DFT results

Ba8Bi4O17 (space group I4mm)
functional: DFT-r2SCAN
effective mass of electrons in the (001) plane: 0.41 m_0